First-principles data

CoNiCu (P3m1)
functional: PBEsol
unit cell volume (3 atoms): 32.04 Å³
volume per atom: 10.68 Å³

Cs2HgMoCl6 (R-3m)
functional: r2SCAN+U+rVV10
conventional cell volume (hexagonal axes): 1847 Å³
number of formula units Z: 6